compound; symmetry; system; theory; remark; result
alpha-PbO2; Pbcn; -; r2SCAN+SOC; The undoped crystal's own electrons and holes change the coefficient by 10 μV/K or more up to 10²¹ per cm³ at 300 K, up to 10²¹ at 600 K and up to 10²¹ at 900 K, and the second set's often at heavier doping and lower temperature too. Those values, of which some even have their sign reversed, hang on the overlap, and on giving electrons and holes the same relaxation time. r2SCAN can close a real gap; "undoped c-axis Seebeck coefficient at 300 K -85 μV K⁻¹; undoped c-axis Seebeck coefficient at 600 K -72 μV K⁻¹; undoped c-axis Seebeck coefficient at 900 K -71 μV K⁻¹"
Pd6NbTi; #123; -; r²SCAN; -; mass density 10.7 g/cm^3
amorphous Ge5Sb6Se76Sn13; -; -; r2SCAN+rVV10; a learned potential made the glass; ρ 4.74 g/cm^3
Co2Cu5; R-3m; -; vdW-DF-cx; -; "mean density of states in a window of roughly ±0.4 eV centred on EF 0.544 states/eV per atom; spin polarization near EF -39.63 %; largest local spin magnetic moment μ_spin 1.572 μB"
Ba3Cu2RuO9; P-3m1; -; r²SCAN; -; "relative change in magnetic moment per unit volumetric strain, (dM/M)/(dV/V) -1.48; bulk modulus (K) 126 GPa"
Li2RbCsI4; #44; -; MACE-MPA-0 (machine-learned potential); -; average volume per atom 42.9 Å3/atom
Ni5CuSb2; R3m; R3m order with 75% unlike pairs; HSE06; -; mean density of states in a window of roughly ±0.4 eV centred on EF 0.421 states/eV per atom
RuGdSi; #129; -; r²SCAN; -; "relative change in magnetic moment per unit volumetric strain, (dM/M)/(dV/V) 0.11; bulk modulus (K) 94.0 GPa"
MoWO6; #160; -; r²SCAN; -; E_f -2.17 eV/atom
hexagonal SrAgP(10-10) covered by cubic YMg(100); -; -; r2SCAN+rVV10 with HSE06 band edges; this method failed a lab check: a barrier's change between two metals on one substrate; "Schottky barrier to the conduction band 0.888 eV; Schottky barrier to the valence band 0.0548 eV"
SnPbGeTe3; #8; -; HSE06; -; calculated minimum direct energy gap 0.76 eV
amorphous Si0.69Ca0.31O1.69; -; -; r2SCAN+rVV10; a learned potential made the glass; "optical dielectric constant 2.42; static relative permittivity 6.22"